First-principles data

Au3La3Sb4 (I-43d), temperature: 300, doping: 20 by a constant relaxation time in r2SCAN with spin-orbit coupling -> Seebeck coefficient with 10²⁰ electrons per cm³ at 300 K from the bands alone -122 μV/K, Seebeck coefficient with 10²⁰ holes per cm³ at 300 K from the bands alone 212 μV/K
CdKAs (P4/nmm), temperature: 300, doping: 20 by a constant relaxation time in r2SCAN with spin-orbit coupling -> Seebeck coefficient with 10²⁰ electrons per cm³ at 300 K from the bands alone -51 μV/K, Seebeck coefficient with 10²⁰ holes per cm³ at 300 K from the bands alone 143 μV/K
CsCaBi (P4/nmm), temperature: 300, doping: 20 by a constant relaxation time in r2SCAN with spin-orbit coupling -> Seebeck coefficient with 10²⁰ electrons per cm³ at 300 K from the bands alone -35 μV/K, Seebeck coefficient with 10²⁰ holes per cm³ at 300 K from the bands alone 248 μV/K